Calculated properties

TiSb2 (space group I4/mcm) was studied in r2SCAN meta-GGA, where its unit cell volume (Z = 4) equals 260.2 Å³.